Computed values

When Y2SrTe4 (space group P2/m, no. 10) is calculated with PET-OMAD-S (machine-learned potential), the cell volume V (7 atoms) is 247.6 Å³.